Computed values

Crystal  Symmetry  Theory  Remark  Result
Cu2GeSeTe2  Cmc21  r2SCAN+rVV10  -  volume of the unit cell (24 atoms) 591.1 Å³
scheelite scandium vanadate  -  BEEF-vdW  -  unit cell volume (24 atoms) 260.4 Å³
YV2Ge2  I4/mmm  mBEEF  -  unit cell volume (Z = 2) 172.2 Å³
Li4CaGd4Mg3Si4O16F8  P1  r2SCAN  -  unit cell volume (Z = 2) 900.8 Å³; volume per atom 11.26 Å³
CaAlSiO4F  C2/c  r2SCAN  -  unit cell volume 344.4 Å³; number of formula units Z 4
Pt5Pb3  Cmmm  r2SCAN  -  volume of the conventional unit cell 304.2 Å³; number of atoms in the cell 16
Tl2MnF6  P4/nmm  r2SCAN+U  -  volume of the unit cell 312.7 Å³; number of atoms in the cell 18; volume per atom 17.37 Å³
In2PbGeTe2  Cm  rVV10  -  volume of the unit cell (Z = 2) 435.4 Å³; volume per atom 36.28 Å³
TaCo6Ni  P4/mmm  r2SCAN  -  cell volume (8 atoms) 91.12 Å³
RbBa2SbO5  Immm  r2SCAN  -  cell volume (18 atoms) 320.8 Å³
Ag3In2BiO6  C2/m  MACE-MPA-0+D3(BJ) (machine-learned potential)  -  unit cell volume 385.4 Å³; number of formula units Z 2
cubic perovskite CsHgF3  -  r2SCAN  -  cell volume V 96.45 Å³; number of atoms in the cell 5; volume per atom 19.29 Å³
ZrAl5C6  C2/m  r2SCAN  -  cell volume V 247.1 Å³; number of formula units Z 2; volume per atom 10.30 Å³
TiPt3Al8  C222  MACE-MPA-0 (machine-learned potential)  -  cell volume V (Z = 2) 400.2 Å³
V2MnB2  P4/mbm  r2SCAN  -  unit cell volume 92.20 Å³; number of atoms in the cell 10
CaSi(BO3)2  R-3  r2SCAN  -  cell volume (hexagonal axes) 282.6 Å³; number of atoms in the cell 30; volume per atom 9.420 Å³
titanium dioxide  P-3m1  B3LYP  -  conventional cell volume 63.24 Å³; number of atoms in the cell 3
InGa2B2Bi5  R3m  r2SCAN  -  cell volume (hexagonal axes) 860.6 Å³; number of atoms in the cell 30
SrIn2  P6/mmm  r2SCAN  doubtful: it relaxed to a cell whose proportions differ from the given one's by over 8%  cell volume (3 atoms) 92.94 Å³
CdI2-type hafnium ditelluride  -  r2SCAN+D3(BJ)  -  unit cell volume (3 atoms) 92.09 Å³; volume per atom 30.70 Å³
YPd2As2  P-3m1  optB88-vdW  -  unit-cell volume (5 atoms) 100.8 Å³
Nb2V3Al  R-3m  HISS  -  cell volume (hexagonal axes) 268.5 Å³; number of formula units Z 3; volume per atom 14.92 Å³
Ti8C2SeS  C222  LDA  -  unit cell volume 363.6 Å³; number of atoms in the cell 24
Ni5Co2Sn  I4/mmm  PBEsol  -  volume of the unit cell (Z = 2) 183.1 Å³